Simulation summary

formula; symmetry; system; functional; remark; result
cubic AlMgSrZn; F-43m; pressurized to 1.5 GPa; DFT (PBEsol); -; lowest optical phonon at the zone centre (negative if imaginary) 111.2 cm⁻¹
tetragonal Br2CdCl2Cs2; I4/mmm; -; PET-OMat-S+D3(BJ) (machine-learned potential); -; lowest optical phonon at the zone centre (negative if imaginary) 37.36 cm⁻¹
HfTiSi; P4/nmm; -; hybrid DFT (HSE06); -; lowest optical phonon at the zone centre (negative if imaginary) 110.6 cm⁻¹
rhombohedral Pb3SeSn2Te4; R-3m; +1.6% biaxial strain parallel to (11-20); hybrid DFT (HSE06); -; lowest optical phonon at the zone centre (negative if imaginary) -43.11 cm⁻¹
La2ZrScGe2; Immm; -; DFT (PBEsol); -; lowest optical phonon at the zone centre (negative if imaginary) 68.43 cm⁻¹
tetragonal Ir4PdPt3; I4/mmm; in the Co4PdPt3 lattice; PET-OMat-S (machine-learned potential); -; lowest optical phonon at the zone centre (negative if imaginary) 105.2 cm⁻¹
orthorhombic Ga2GeN4Zn; Pmm2; -; DFT (PBEsol); -; "lowest optical phonon at the zone centre (negative if imaginary) 129.4 cm⁻¹; mean lattice thermal conductivity at 300 K 62.71 W/(m K); mean lattice thermal conductivity at 300 K with a single isotope of each element 68.35 W/(m K)"
Al2PSb; R3m; -; MACE-MPA-0+D3(BJ) (machine-learned potential); -; lowest optical phonon at the zone centre (negative if imaginary) 47.86 cm⁻¹
orthorhombic Hf2O8SnTi; Cmm2; -; r²SCAN+D3(BJ)-ATM; -; "lowest optical phonon at the zone centre (negative if imaginary) 92.67 cm⁻¹; mean electronic relative permittivity 4.808; long-wavelength refractive index (mean over directions) 2.193"
TaNbMo; Imma; -; SevenNet-0 (machine-learned potential); -; lowest optical phonon at the zone centre (negative if imaginary) 50.32 cm⁻¹
cubic K2O6SnW; Fm-3m; -; PET-MAD-S 1.6 (machine-learned potential); -; "lowest optical phonon at the zone centre (negative if imaginary) 155.6 cm⁻¹; mean lattice thermal conductivity at 300 K 15.57 W/(m K); mean lattice thermal conductivity at 300 K with a single isotope of each element 15.91 W/(m K)"
Si-III; -; pressurized to 6 GPa; DFT (r2SCAN); doubtful: differences from other cells or methods may come from unequal k-meshes, smearings or other settings; lowest optical phonon at the zone centre (negative if imaginary) 168.5 cm⁻¹
triclinic Al2Cl2SSe; P-1; -; r²SCAN+D3(BJ); -; lowest optical phonon at the zone centre (negative if imaginary) 58.44 cm⁻¹
CsKAuAs; Ama2; on the lattice of RbKAuAs; HSEsol+SOC; -; lowest optical phonon at the zone centre (negative if imaginary) 46.95 cm⁻¹
trigonal IrKS2; P-3m1; -; PBEsol0; -; lowest optical phonon at the zone centre (negative if imaginary) 103.3 cm⁻¹
monoclinic ordered MgS0.8Se0.2; C2/m; -; DFT (r2SCAN); -; lowest optical phonon at the zone centre (negative if imaginary) 114.5 cm⁻¹